DFT results

compound & space group & functional & result \\
\hline
BaFeRuAs2 & I-4m2 & DFT (r2SCAN) & conventional cell volume (Z = 2) 211.7 Å³; volume per atom 21.17 Å³ \\
TiMoSn & I4/mmm & DFT (PBEsol) & unit cell volume (Z = 4) 223.2 Å³ \\
In2Ga3Se3 & P-3 & r2SCAN+rVV10 & volume of the conventional unit cell (32 atoms) 824.6 Å³ \\
ThMg35B72 & P6/mmm & DFT (r2SCAN) & cell volume (108 atoms) 1048 Å³ \\